DFT-r2SCAN gives EuHf(SO₄)₃ (R3c) a computed direct band gap of 0.45 eV and a bandgap calculated with spin–orbit coupling (SOC) of 0.15 eV.